DFT results

Task: estimate the r2SCAN+U, quasi-harmonic to first order result for Nd7Mn9O28 (space group Pm).
Answer: orientation-averaged CLTE at 300 K calculated with r²SCAN+U 7.0 10⁻⁶/K, average linear CTE (300–1000 K, r2SCAN+U) 8.5 10⁻⁶/K, average Grüneisen parameter at 300 K (r2SCAN+U) 1.39 and product of volumetric thermal expansion coefficient and isothermal bulk modulus at 300 K (r2SCAN+U) 3.77 MPa/K